Calculated properties

[DFT-r2SCAN] SrSiN2 (P2_1/c, #14): bulk modulus B = 110 GPa
[r²SCAN+U] double perovskite La2MnTiO6, at a temperature of 600 K: phonon frequency below which 50% of the heat is carried = 52 cm⁻¹, phonon frequency below which 90% of the heat is carried = 192 cm⁻¹